r²SCAN+U run on Sr2La2Mn4O11 (I4/mmm) finished: La quadrupolar coupling constant CQ (absolute value) = 9.05 MHz, max. NQR freq. (La) = 1.94 MHz
r²SCAN+rVV10 run on Ba2YPd3Sb4 (P-4m2), 121Sb Mössbauer spectrum finished: ⟨δ⟩ relative to InSb = 0.44 mm/s
r²SCAN+rVV10 run on AgTi2Te4 (P-1) finished: unsigned on-site spin magnetic moment (Ti, w/ SOC) = 0.53 Bohr magnetons
GLLB-SC run on Ga2SiTe (I-42d) (remark: doubtful) finished: conduction-band effective mass = 0.17 m0
r²SCAN+rVV10 run on NaIn2Bi (Cmcm) finished: calculated bandgap energy = 0.00 eV
r²SCAN+rVV10 with HSE06 band edges run on P21 HfZrO4(001) [ferroelectric hafnia (100)] on Cmcm MgTi2O5(110) finished: hole barrier from the film into the substrate = 0.0445 eV, electron barrier from the substrate into the film = 1.31 eV
r²SCAN run on CrIrPd2 (P4/mmm) finished: unscreened plasma frequency = 5.43 eV, √⟨v_F²⟩ = 3.90 ×10⁵ m/s, bulk resistivity × electron mean free path = 6.93 ×10⁻¹⁶ Ω m², ħω_p,min = 5.28 eV, maximum Drude plasma frequency = 5.73 eV, ρλ product along the best axis = 6.22 ×10⁻¹⁶ Ω m²
r²SCAN+rVV10 with HSE06 band edges run on cubic zinc sulfide (110) covered by orthorhombic Cu2SnTe3 (010) (remark: this method failed a lab check: a barrier's change between two metals on one substrate) finished: Schottky barrier height for electrons = 1.49 eV, Schottky barrier height for holes = 1.91 eV
GGA-PBEsol run on Lu4SnC2Bi (P-6m2) finished: wavenumber of the lowest-lying optical phonon at the Brillouin zone centre (negative if imaginary) = 37.98 cm⁻¹
AM05 run on CsRbCdHgSb2 (P3m1), V_Cd[0], 24-atom supercell, referenced to the pure elements (remark: doubtful: it includes the strain energy of another functional's geometry) finished: E_f = 1.48 eV
r²SCAN with HSE06 band edges run on Zn3BeS4 (I-42m), V_Zn, 2a (0, 0, 0) finished: full width at half maximum of the emission band at 300 K for electron capture at charge -1 = 0.37 eV
r²SCAN run on alpha-mercury sulfide finished: conduction band edge slope dE_c/dT at 300 K with fixed lattice parameters = -0.60 meV/K, ZPR_c at fixed lattice constants = -66 meV, fixed-lattice ΔE_CBM(300 K) = -210 meV